NbRuNiAl (P4mm) by DFT (PBEsol) → direction-averaged ρλ 8.563 10⁻¹⁶ Ω m², bulk resistivity × MFP, basal plane 7.806 10⁻¹⁶ Ω m², ρ × λ parallel to the c axis 10.62 10⁻¹⁶ Ω m², Poisson's ratio (Voigt–Reuss–Hill average) 0.355, longitudinal sound velocity vl (polycrystalline) 5.868 km/s, aggregate shear-wave velocity VS 2.785 km/s
NiCuAl (P3m1, #156) by DFT (r2SCAN) → direction-averaged ρλ 8.734 10⁻¹⁶ Ω m², bulk resistivity × MFP, basal plane 9.110 10⁻¹⁶ Ω m², ρ × λ parallel to the c axis 8.067 10⁻¹⁶ Ω m², Poisson's ratio (Voigt–Reuss–Hill average) 0.327, longitudinal sound velocity vl (polycrystalline) 5.829 km/s, aggregate shear-wave velocity VS 2.957 km/s
Ta2IrCu (I4/mmm, #139) by DFT (r2SCAN) → direction-averaged ρλ 8.969 10⁻¹⁶ Ω m², bulk resistivity × MFP, basal plane 8.762 10⁻¹⁶ Ω m², ρ × λ parallel to the c axis 9.414 10⁻¹⁶ Ω m², Poisson's ratio (Voigt–Reuss–Hill average) 0.367
AlZrC2 (R-3m, #166) by DFT (r2SCAN) → direction-averaged ρλ 7.925 10⁻¹⁶ Ω m², bulk resistivity × MFP, basal plane 7.598 10⁻¹⁶ Ω m², ρ × λ parallel to the c axis 8.669 10⁻¹⁶ Ω m², Poisson's ratio (Voigt–Reuss–Hill average) 0.324, longitudinal sound velocity vl (polycrystalline) 7.801 km/s, aggregate shear-wave velocity VS 3.977 km/s
HfTiGe2 (P4/mmm, #123) by DFT (PBEsol) → direction-averaged ρλ 33.58 10⁻¹⁶ Ω m², bulk resistivity × MFP, basal plane 33.56 10⁻¹⁶ Ω m², ρ × λ parallel to the c axis 33.60 10⁻¹⁶ Ω m², Poisson's ratio (Voigt–Reuss–Hill average) 0.349
alpha-Ti (P63/mmc) by DFT (PBEsol) → direction-averaged ρλ 11.42 10⁻¹⁶ Ω m², bulk resistivity × MFP, basal plane 12.39 10⁻¹⁶ Ω m², ρ × λ parallel to the c axis 9.872 10⁻¹⁶ Ω m², Poisson's ratio (Voigt–Reuss–Hill average) 0.332, longitudinal sound velocity vl (polycrystalline) 6.150 km/s, aggregate shear-wave velocity VS 3.086 km/s; vs lab value: Poisson's ratio = 0.33 (hcp), longitudinal speed of sound = 6070 m/s (298 K), transverse speed of sound = 3125 m/s (298 K)
HfWN2 (P-6m2, #187) by DFT (PBEsol) → direction-averaged ρλ 43.67 10⁻¹⁶ Ω m², bulk resistivity × MFP, basal plane 31.85 10⁻¹⁶ Ω m², ρ × λ parallel to the c axis 169.8 10⁻¹⁶ Ω m², Poisson's ratio (Voigt–Reuss–Hill average) 0.232, longitudinal sound velocity vl (polycrystalline) 6.306 km/s, aggregate shear-wave velocity VS 3.725 km/s
Ru2Ir (P-3m1, #164) by DFT (PBEsol) → direction-averaged ρλ 4.245 10⁻¹⁶ Ω m², bulk resistivity × MFP, basal plane 3.752 10⁻¹⁶ Ω m², ρ × λ parallel to the c axis 5.759 10⁻¹⁶ Ω m², Poisson's ratio (Voigt–Reuss–Hill average) 0.227, longitudinal sound velocity vl (polycrystalline) 6.501 km/s, aggregate shear-wave velocity VS 3.863 km/s
PtAgCu2 (I-4m2, #119) by DFT (PBEsol) → direction-averaged ρλ 9.415 10⁻¹⁶ Ω m², bulk resistivity × MFP, basal plane 9.633 10⁻¹⁶ Ω m², ρ × λ parallel to the c axis 9.008 10⁻¹⁶ Ω m², Poisson's ratio (Voigt–Reuss–Hill average) 0.406
SiTaC2 (R-3m, #166) by DFT (PBEsol) → direction-averaged ρλ 10.57 10⁻¹⁶ Ω m², bulk resistivity × MFP, basal plane 11.74 10⁻¹⁶ Ω m², ρ × λ parallel to the c axis 8.812 10⁻¹⁶ Ω m², Poisson's ratio (Voigt–Reuss–Hill average) 0.241, longitudinal sound velocity vl (polycrystalline) 7.335 km/s, aggregate shear-wave velocity VS 4.287 km/s
TiMo3 (P4/mmm, #123) by DFT (PBEsol) → direction-averaged ρλ 6.199 10⁻¹⁶ Ω m², bulk resistivity × MFP, basal plane 6.330 10⁻¹⁶ Ω m², ρ × λ parallel to the c axis 5.951 10⁻¹⁶ Ω m², Poisson's ratio (Voigt–Reuss–Hill average) 0.347, longitudinal sound velocity vl (polycrystalline) 6.127 km/s, aggregate shear-wave velocity VS 2.962 km/s
Mo3Al (Pm-3m) by DFT (PBEsol) → direction-averaged ρλ 7.477 10⁻¹⁶ Ω m²